With optPBE-vdW, we obtain for monoclinic Ag2Au2Al [C2/m, #12] (remark: doubtful: it relaxed to a cell whose proportions differ from the given one's by over 8%) a conventional cell volume of 176.7 Å³, a number of formula units Z of 2 and a volume per atom of 17.67 Å³.
Calculations on SbTaBi2Cl2 [P-6m2] with optB88-vdW yield a volume of the conventional unit cell of 152.0 Å³ and a number of atoms in the cell of 6.
With r²SCAN, we obtain for tetragonal BaTiHO2 [P4/mmm, #123] a unit cell volume (5 atoms) of 64.60 Å³.
With SevenNet-0 (machine-learned potential), we obtain for hexagonal ZrNi2Sb [P63/mmc, #194] a unit cell volume (8 atoms) of 129.2 Å³.
Calculations on monoclinic Nb2NiBi [P21/m, #11] with r²SCAN yield a volume of the conventional unit cell of 146.4 Å³, a number of formula units Z of 2 and a volume per atom of 18.30 Å³.
Calculations on monoclinic La2Mo4O15 [P21/c, #14] with MACE-MPA-0 (machine-learned potential) yield a conventional cell volume of 1296 Å³ and a number of atoms in the cell of 84.
Calculations on tetragonal zinc thiogallate (ZnGa2S4) [P-42m, #111] with AM05 yield a cell volume V (Z = 1) of 143.4 Å³.
Calculations on tetragonal Sn2Ge2Se3Te [P4/mmm, #123] with SevenNet-0 (machine-learned potential) yield a volume of the conventional unit cell of 211.9 Å³ and a number of formula units Z of 1.